r2SCAN+rVV10 gives Fr2RbTlCl6 (Fm-3m) a volume of 35.4 Å³ per atom.